DFT results

[vdW-DF3-opt1] HfZrSe2Te2 (P-3m1): DOS within ~0.2 eV of EF = 0.264 states/eV per atom
[DFT-PBEsol] La7In (Fm-3m), +4.5% uniaxial strain along [110], other dimensions held: DOS within ~0.2 eV of EF = 1.358 states/eV per atom, uniaxial stress (tension positive) = 2.580 GPa
[HISS] (010)-oriented orthorhombic WSi2C3 surface (Imm2), film 14.3 angstroms in thickness: DOS within ~0.2 eV of EF = 0.178 states/eV per atom
[DFT-HSE06] (110)-oriented tetragonal Nb5VW4 surface (P4/mmm), film 9.0 angstroms in thickness: DOS within ~0.2 eV of EF = 0.693 states/eV per atom
[vdW-DF2] orthorhombic Pt5Zn3 (Cmmm): DOS within ~0.2 eV of EF = 0.593 states/eV per atom
[DFT-r2SCAN] tetragonal MoCrN (P4/nmm), constrained to the NbCrN lattice: DOS within ~0.2 eV of EF = 0.470 states/eV per atom
[DFT-r2SCAN] MnNi2CuN (P4/mmm) (remark: not the ground state): DOS within ~0.2 eV of EF = 0.515 states/eV per atom, spin polarization near EF = -33.37 %, largest local magnetic moment (spin contribution) = 3.340 μB
[DFT-PBEsol] LaB4C4 (P-6m2): DOS within ~0.2 eV of EF = 0.403 states/eV per atom
[r²SCAN+SOC] V2GaGe (P63/mmc) (remark: doubtful): DOS within ~0.2 eV of EF = 0.835 states/eV per atom
[DFT (LDA)] tetragonal YNiP2 (I-4m2): DOS within ~0.2 eV of EF = 0.325 states/eV per atom, average Fermi velocity = 5.954 10⁵ m/s
[BLYP] orthorhombic Au6ZnGa (Cmmm), [010], [100] shear strain component = +1.5%: DOS within ~0.2 eV of EF = 0.288 states/eV per atom
[DFT-HSE06] KRuSe2 (R3m): DOS within ~0.2 eV of EF = 0.441 states/eV per atom, average Fermi velocity = 2.948 10⁵ m/s
[DFT-PBEsol] B19 TiPt (Pmma): DOS within ~0.2 eV of EF = 0.987 states/eV per atom, average Fermi velocity = 3.420 10⁵ m/s
[HISS+SOC] tetragonal ordered LaNiSn0.5Si0.5As (P4mm), -0.5% isotropic strain within the (001) plane: DOS within ~0.2 eV of EF = 0.400 states/eV per atom
[DFT (LDA)] (110)-oriented tetragonal Fe4Pt3Ni surface (P4/mmm), film 9.4 angstroms in thickness: DOS within ~0.2 eV of EF = 0.867 states/eV per atom, spin polarization near EF = -53.07 %, largest local magnetic moment (spin contribution) = 3.142 μB
[optB86b-vdW] BaSrCaFeO5 (Imm2), at 4 GPa: DOS within ~0.2 eV of EF = 0.376 states/eV per atom, spin polarization near EF = -85.93 %, largest local magnetic moment (spin contribution) = 1.885 μB
[DFT (LDA)] La3Zn2 (Immm): DOS within ~0.2 eV of EF = 1.340 states/eV per atom
[DFT-PBEsol] IrB, (11-20) film, about 14 Å thick, with nickel in place of the outermost iridium: DOS within ~0.2 eV of EF = 0.338 states/eV per atom
[DFT-PBEsol] IrRhPb4 (P4/mmm): DOS within ~0.2 eV of EF = 0.445 states/eV per atom
[vdW-DF-cx] BaPt2B2 (I4/mmm): DOS within ~0.2 eV of EF = 0.271 states/eV per atom
[DFT (LDA)] (101)-oriented tetragonal Zr4CoPd surface (P4/mcc), film 4.1 angstroms in thickness: DOS within ~0.2 eV of EF = 1.255 states/eV per atom
[r²SCAN+rVV10] monoclinic YCoIn (C2/m): DOS within ~0.2 eV of EF = 0.862 states/eV per atom
[DFT-PBEsol] hexagonal ordered CaCuSb0.5As0.5 (P-6m2): DOS within ~0.2 eV of EF = 0.197 states/eV per atom, G_VRH = 39.91 GPa, E_Hill = 98.96 GPa, elastic stiffness constant C11 = 155.7 GPa, elastic stiffness constant C12 = 55.40 GPa, elastic stiffness constant C13 = 32.68 GPa
[DFT (LDA)] orthorhombic FeHf2Si2 (Immm): DOS within ~0.2 eV of EF = 0.618 states/eV per atom